Computed values

Crystal	Space group	System	Method	Remark	Result
AgPd(BF₄)₂	C2/m, monoclinic	-	r2SCAN	-	energy above the convex hull 74 meV atom⁻¹; atomisation energy per atom 4.56 eV atom⁻¹; ρ_calc 3.78 g/cm3
Ta₄NbMo₃	Pmmm, orthorhombic	-	r2SCAN	-	energy width ΔE of the hyperbolic window 0.00 eV; mean imaginary part of the interband dielectric function from 800 to 2500 nm 33
SrLaAsTe	R3m	holes	r²SCAN+SOC	The undoped crystal's own electrons and holes change the coefficient by 10 μV/K or more up to 10¹⁸ per cm³ at 900 K, and the second set's often at heavier doping and lower temperature too. Those values hang on the gap, and on giving electrons and holes the same relaxation time. r2SCAN usually makes a gap too narrow. HSE06 gives these bands a gap of 1.12 eV	thermopower S with 1e+18 carriers/cm³ at 900 K 519 μV/K; thermopower S with 1e+19 carriers/cm³ at 900 K 431 μV/K; thermopower S with 1e+20 carriers/cm³ at 900 K 248 μV/K; thermopower S with 1e+21 carriers/cm³ at 900 K 116 μV/K
AgBi₂CuSe₄	Pmn2₁, orthorhombic	-	HSE06	-	calculated smallest direct gap 1.25 eV; calculated band gap with SOC 0.70 eV; calculated lowest direct energy gap with spin–orbit effects 0.98 eV
MgSnSb	P2₁/m, monoclinic	-	r²SCAN+rVV10	-	mean imaginary part of the interband dielectric function from 800 to 2500 nm 11
KNaAl2H8	R-3m	-	r²SCAN shifted to the HSE06 gap	-	static refractive index n(0) 1.64; electronic dielectric constant 2.68; refractive index n (λ = 589 nm) 1.67; long-wavelength Δn 0.017; birefringence at 589 nm 0.019; Abbe value 29
YGeBi	Cmcm, orthorhombic	-	r²SCAN+rVV10	-	volume-normalized absorption cross section of a small nanosphere in water (400–700 nm) 15 μm²/μm³; volume-normalized absorption cross section of a small nanosphere in water (700–1350 nm) 4.2 μm²/μm³
Bi2O2(SO4)	C2/c	-	r2SCAN	-	EFG Vzz (Bi) -28.6 ×10²¹ V/m²; η of the EFG at Bi 0.87; magnitude of the Bi quadrupole coupling constant 292 MHz; Bi NQR frequency ν_NQR (highest line) 45.6 MHz; EFG Vzz (S) 0.152 ×10²¹ V/m²; η of the EFG at S 0.72
Sc₂Pt₃Cu₂	C2/m, monoclinic	-	r2SCAN	-	elastic shear modulus 26.9 GPa; Young's modulus 75.7 GPa; transverse contraction ratio 0.41; ρ_calc 12 g/cm3; bulk modulus 136 GPa; universal anisotropy factor AU 9.2
YbAl₂Ge₂	P3̄m1, trigonal	-	PBEsol	-	DOS near EF (about ±0.4 eV) 2.377 states/eV per atom
BaAlSi₄O₃N₅	Cmc2₁, orthorhombic	at a temperature of 300 K	r2SCAN	-	a-axis lattice thermal conductivity of a single 100 nm grain 3.8 W m⁻¹ K⁻¹; b-axis κph within one 100 nm crystallite 1.8 W m⁻¹ K⁻¹; κL along c in a single 100 nm grain 2.6 W m⁻¹ K⁻¹
Ce5Ru19P12	P-62m	-	r2SCAN	-	shortest Ru–P bond length 2.26 Å; shortest Ce–P bond length 2.99 Å